Calculated properties

r²SCAN with HSE06 band edges predicts that a missing Zn atom (VZn) in Zn<sub>3</sub>Cu<sub>6</sub>As<sub>4</sub>S<sub>12</sub> in No. 146 (at the chemical potential limit most favorable to the defect) (remark: further charges may be stable) has a formation energy with Fermi level at valence band top (charge -2) of 1.51 eV.

r²SCAN+rVV10 gives Sc<sub>2</sub>SiSe<sub>5</sub> in No. 12 a formation energy of -1.4 eV/atom.

r²SCAN gives LaMoPO in P4/nmm a quadrupole coupling size (Mo) of 0.547 MHz, a highest NQR line (Mo) of 0.164 MHz, a field gradient Vzz (P) of -2.95 ×10²¹ V/m², a field gradient's asymmetry (P) of 0.00, a field gradient Vzz (O) of 1.22 ×10²¹ V/m² and a field gradient's asymmetry (O) of 0.00.

r²SCAN with HSE06 band edges gives substitutional Zr on the La site (ZrLa) in InLaS<sub>3</sub> in No. 62 (remark: further charges may be stable) a transition level above valence band (+1/-1) of 1.57 eV and a transition level below conduction band (+1/-1) of 0.22 eV.